{"formula": "hexagonal Dy(0001)/trigonal Ta2C(0001) interface", "xc": "r2SCAN+rVV10", "work of separation per unit area [J/m²]": 3.50, "closest atomic contact across the interface [Å]": 2.99, "CPD [eV]": -1.67}
{"formula": "Mg4Ag3Sn", "sg": "R-3m", "xc": "r²SCAN", "mean Bader charge on magnesium atoms [e]": 1.55, "mean Bader charge on silver atoms [e]": -1.48, "mean Bader charge on tin atoms [e]": -1.79}
{"formula": "Pd2P", "sg": "Fm-3m", "xc": "PBEsol", "incompressibility [GPa]": 183}
{"formula": "orthorhombic Ni5Si3", "sg": "Cmmm", "xc": "r²SCAN", "single-crystal elastic constant C44 [GPa]": 70.3, "single-crystal elastic constant C55 [GPa]": 107, "single-crystal elastic constant C66 [GPa]": 118}
{"formula": "Co21Ga2B6", "sg": "Fm-3m", "xc": "r²SCAN", "cell volume per atom [Å3/atom]": 10}
{"formula": "tetragonal rubidium hexachlorotechnetate(IV)", "sg": "I4/mmm", "xc": "r2SCAN+rVV10", "T_MFA [K]": 20, "Curie–Weiss temperature [K]": -58, "magnon band width [meV]": 6.7, "highest magnon speed [km/s]": 5.0, "minimum spin-wave velocity [km/s]": 0.40}
{"formula": "monoclinic Nb3WSe8", "sg": "Cm", "case": "two-dimensional crystal, N = 2 layers", "xc": "rVV10", "cleaving energy [J/m²]": 0.5}
{"formula": "monoclinic CsReBr6", "sg": "C2/c", "xc": "r2SCAN+rVV10", "net magnetic moment μ [μ_B/atom]": 0.2}